Computed values

Pd5AuAl3 (P6_3/mcm); r²SCAN; ε2^inter(3 eV): 8.3; ε2^inter(5 eV): 5.6
MgScAu2 (P6_3/mmc); GGA-PBEsol; formation energy from the elements: -0.7 eV per atom